Computed values

ZnSb2 (P21/c) (temperature: 900, bands: hse06, carriers: electrons, doping: 19) was studied in AMSET without the carriers' screening of phonons (r2SCAN's bands fitted to HSE06's, with spin-orbit coupling), where its ratio of POP to total scattering rate for electrons in the pristine crystal at T = 900 K equals 76 %, its 1/τ_POP (electrons, pure crystal, 900 K) equals 27.3 per ps, its n-type electrical conductivity from AMSET at a carrier density of 10¹⁹ cm⁻³ and T = 900 K equals 129 S/cm and its Seebeck coefficient calculated with AMSET at 900 K and an electron concentration of 10¹⁹ cm⁻³ equals -411 uV/K.
Within r2SCAN+U, KMnP4O12 (C2/m) is found to have a total magnetic moment per atom of 0.00 μB per atom.
Within r2SCAN+rVV10, Rb3K3PbBr8 (R-3m) is found to have an in-plane (ab) hole effective mass of 4.2 m0 and a hole effective mass along the c axis of 7.4 m0.
Within HSE12, TiTaIrNi5 (Pmm2) is found to have a calculated band-gap energy of 0.00 eV.
R-3m RbLaO2(0001) on Fm-3m BaF2(111) was studied in r2SCAN+rVV10 with HSE06 band edges, where its VBO (RbLaO2 − BaF2) equals 6.54 eV and its CBO (RbLaO2 − BaF2) equals 2.45 eV.
Within r2SCAN+SOC, the Lu_Sc defect in Sc2HfRh9 (P4/mmm) (1 of 8 replaced) is found to have a density of states N(E) averaged over approximately EF ± 0.4 eV of 0.865 states/eV per atom.
low gallium albite (NaGaSi3O8) was studied in r2SCAN meta-GGA, where its Vzz(Na) equals 1.21 ×10²¹ V/m², its η of the EFG at Na equals 0.67, its absolute value of eQV_zz/h at the sodium nucleus equals 3.04 MHz, its highest nuclear quadrupole resonance frequency of sodium equals 1.63 MHz, its Vzz(Ga) equals -2.94 ×10²¹ V/m² and its η of the EFG at Ga equals 0.96.
Within r2SCAN meta-GGA, BaCu2GeS4 (I-42m) (remark: doubtful: two programs disagree under PBEsol) is found to have a k at 589 nm of 0.202 and a refractive index n (λ = 193 nm) of 2.486.
N-type carriers in CuBe2GaTe4 (I-42m) was studied in HSE06 with spin–orbit coupling, where its maximum power factor per unit relaxation time (PF/τ) at 300 K equals 3.2 ×10¹⁰ W/(m K² s), its maximum power factor per unit relaxation time (PF/τ) at 600 K equals 12 ×10¹⁰ W/(m K² s) and its maximum power factor per unit relaxation time (PF/τ) at 900 K equals 25 ×10¹⁰ W/(m K² s).
Within r2SCAN meta-GGA, SrPdSn2Si (I4mm) is found to have a 400–700 nm absorption cross section per volume of a sphere in water in the small-particle limit of 12 μm²/μm³ and a 700–1350 nm absorption cross section per volume of a sphere in water in the small-particle limit of 6.3 μm²/μm³.
Within r2SCAN+U, KNpCl5 (C2/c) is found to have an energy above the convex hull of 27 meV/atom and a ρ of 3.10 g cm⁻³.
Within MACE-MPA-0 (machine-learned potential), InAuSn (I4/mmm) is found to have a G_VRH of 5.99 GPa, a Young's modulus E in the Hill approximation of 17.34 GPa, a C11 of 63.15 GPa, a C12 of 53.67 GPa, a C13 of 45.48 GPa and a C33 of 83.21 GPa.
K2TlMnI6 (P1) was studied in r2SCAN+U+rVV10, where its average volume per atom equals 39.9 A^3/atom.
Within r2SCAN+rVV10 with HSE06 band edges, the F_Se defect in ordered Cd0.5Zn0.5Se (P3m1) (Wyckoff 1b, x = 1/3, y = 2/3, z = 0.85, at the chemical potential limit most favourable to the defect) is found to have a ΔHf (EF = E_VBM + Eg/2) of 0.64 eV.
Within rVV10+SOC, TiV2S4Se2 (P-3m1) (at the lattice parameters of TiSn2S4Se2) is found to have a density of states N(E) averaged over approximately EF ± 0.2 eV of 0.809 states/eV per atom, a maximum spin magnetic moment on a single atom of 1.355 μB and a maximum absolute local orbital moment of 0.033 μB.
distrontium stannate (P42/ncm) (temperature: 300 K) was studied in r2SCAN meta-GGA, where its κL along a equals 2.8 W/mK, its lattice contribution to the b-axis thermal conductivity equals 2.8 W/mK and its κL,c equals 1.6 W/mK.